Computed values

Compound, Space group, Theory, Result
SrLaNiRuO6, "Pc, No. 7", r2SCAN+U, ⟨q_Bader⟩(Sr) 1.63 e; ⟨q_Bader⟩(La) 2.17 e; ⟨q_Bader⟩(Ni) 1.37 e; ⟨q_Bader⟩(Ru) 2.07 e; ⟨q_Bader⟩(O) -1.21 e
Sr2MnCrO6, "Fm-3m, No. 225", r2SCAN+U, ⟨q_Bader⟩(Sr) 1.62 e; ⟨q_Bader⟩(Mn) 2.02 e; ⟨q_Bader⟩(Cr) 2.05 e; ⟨q_Bader⟩(O) -1.22 e
RbAcSiS4, "P2_1/m, No. 11", r2SCAN+rVV10, ⟨q_Bader⟩(Rb) 0.85 e; ⟨q_Bader⟩(Ac) 2.10 e; ⟨q_Bader⟩(Si) 2.70 e; ⟨q_Bader⟩(S) -1.41 e
Rh5Pt7, "C2/m, No. 12", r2SCAN meta-GGA, ⟨q_Bader⟩(Rh) 0.22 e; ⟨q_Bader⟩(Pt) -0.16 e
Ca2LaRu, Cmcm, r2SCAN+rVV10, ⟨q_Bader⟩(Ca) 1.09 e; ⟨q_Bader⟩(La) 0.34 e; ⟨q_Bader⟩(Ru) -2.45 e
Sr2Cu, "C2/m, No. 12", r2SCAN meta-GGA, ⟨q_Bader⟩(Sr) 0.85 e; ⟨q_Bader⟩(Cu) -1.71 e
ScHfGe, "P4/nmm, No. 129", r2SCAN meta-GGA, ⟨q_Bader⟩(Sc) 1.53 e; ⟨q_Bader⟩(Hf) 0.51 e; ⟨q_Bader⟩(Ge) -2.04 e
Li3In2, R-3m, r2SCAN meta-GGA, ⟨q_Bader⟩(Li) 0.85 e; ⟨q_Bader⟩(In) -1.28 e
VPt6Ag, "P4/mmm, No. 123", r2SCAN meta-GGA, ⟨q_Bader⟩(V) 1.46 e; ⟨q_Bader⟩(Pt) -0.29 e; ⟨q_Bader⟩(Ag) 0.29 e
BaSrRhGa, R3m, r2SCAN+rVV10, ⟨q_Bader⟩(Ba) 0.92 e; ⟨q_Bader⟩(Sr) 0.81 e; ⟨q_Bader⟩(Rh) -1.45 e; ⟨q_Bader⟩(Ga) -0.28 e
Cs3ReF8, "P6_3mc, No. 186", r2SCAN meta-GGA, ⟨q_Bader⟩(Cs) 0.93 e; ⟨q_Bader⟩(Re) 2.91 e; ⟨q_Bader⟩(F) -0.71 e
C28H32MnN10O8, "P-1, No. 2", r2SCAN+rVV10, ⟨q_Bader⟩(Mn) 1.55 e; ⟨q_Bader⟩(C) 0.30 e; ⟨q_Bader⟩(O) -0.76 e; ⟨q_Bader⟩(N) -0.89 e; ⟨q_Bader⟩(H) 0.16 e
CaBiO2At, "I4mm, No. 107", r2SCAN meta-GGA, ⟨q_Bader⟩(Ca) 1.57 e; ⟨q_Bader⟩(Bi) 1.79 e; ⟨q_Bader⟩(O) -1.32 e; ⟨q_Bader⟩(At) -0.72 e
Ni15Cu4Ge, P4/mmm, r2SCAN meta-GGA, ⟨q_Bader⟩(Ni) -0.03 e; ⟨q_Bader⟩(Cu) 0.05 e; ⟨q_Bader⟩(Ge) 0.21 e
KFe2Br8, C2/m, r2SCAN+U+rVV10, ⟨q_Bader⟩(K) 0.86 e; ⟨q_Bader⟩(Fe) 1.39 e; ⟨q_Bader⟩(Br) -0.46 e
Sr2Pd3InGe4, P-4m2, r2SCAN meta-GGA, ⟨q_Bader⟩(Sr) 1.40 e; ⟨q_Bader⟩(Pd) -0.74 e; ⟨q_Bader⟩(In) 0.30 e; ⟨q_Bader⟩(Ge) -0.22 e
minium (red lead), -, r2SCAN meta-GGA, ⟨q_Bader⟩(Pb) 1.57 e; ⟨q_Bader⟩(O) -1.17 e
rhombohedral barium titanate, "R3m, No. 160", r2SCAN meta-GGA, ⟨q_Bader⟩(Ba) 1.58 e; ⟨q_Bader⟩(Ti) 2.29 e; ⟨q_Bader⟩(O) -1.29 e
BaSrMgSi2O7, "P2_1, No. 4", r2SCAN meta-GGA, ⟨q_Bader⟩(Ba) 1.64 e; ⟨q_Bader⟩(Sr) 1.67 e; ⟨q_Bader⟩(Mg) 1.76 e; ⟨q_Bader⟩(Si) 3.30 e; ⟨q_Bader⟩(O) -1.67 e
K4AgNp3O12, Im-3m, r2SCAN+U, ⟨q_Bader⟩(K) 0.87 e; ⟨q_Bader⟩(Ag) 0.98 e; ⟨q_Bader⟩(Np) 2.82 e; ⟨q_Bader⟩(O) -1.08 e
Y2CSb, "R-3m, No. 166", r2SCAN meta-GGA, ⟨q_Bader⟩(Y) 1.75 e; ⟨q_Bader⟩(C) -2.31 e; ⟨q_Bader⟩(Sb) -1.19 e
Ir2CuZn3, "Cmmm, No. 65", r2SCAN meta-GGA, ⟨q_Bader⟩(Ir) -0.78 e; ⟨q_Bader⟩(Cu) 0.06 e; ⟨q_Bader⟩(Zn) 0.50 e
TlRuCl6, C2/c, r2SCAN+rVV10, ⟨q_Bader⟩(Tl) 0.87 e; ⟨q_Bader⟩(Ru) 1.52 e; ⟨q_Bader⟩(Cl) -0.40 e
Sr2PdSb, "P2_1/m, No. 11", r2SCAN+rVV10, ⟨q_Bader⟩(Sr) 1.34 e; ⟨q_Bader⟩(Pd) -1.29 e; ⟨q_Bader⟩(Sb) -1.38 e